Computed values

When the lithium vanadium fluoride LiV2F7 (C2221) is calculated with r2SCAN+rVV10, the formation energy is -3.28 eV/atom.

When the magnesium cobalt nitride Mg2Co2N (P4/mmm) is calculated with DFT (PBE) (remark: not the ground state), the formation energy is -0.02 eV/atom.